With r2SCAN+rVV10, we obtain for NpPo (R-3m, rhombohedral) a magnetic moment of 0.00 μB per atom.
With DFT (r2SCAN), we obtain for Ba2EuReO6 (Fm-3m) a magnetic moment of 0.80 μB per atom.
Calculations on Ca7YCr7SiO32 (I222, orthorhombic) with r2SCAN+U (remark: the magnetic order is undecided) yield a magnetic moment of 0.02 μB per atom.
Calculations on Rb3Cu2Cl7 (Ccce) with r2SCAN+rVV10 yield a magnetic moment of 0.00 μB per atom.
With r2SCAN+rVV10, we obtain for Sr5InSe6 (C2/m, monoclinic) a magnetic moment of 0.00 μB per atom.
Calculations on LiPd2 (R-3m, rhombohedral) with DFT (r2SCAN) yield a magnetic moment of 0.00 μB per atom.
Calculations on Ca2CoH6 (Fm-3m, cubic) with DFT (r2SCAN) yield a magnetic moment of 0.00 μB per atom.
With DFT (r2SCAN), we obtain for Fe2Rh (Cmmm, orthorhombic) a magnetic moment of 2.33 μB per atom.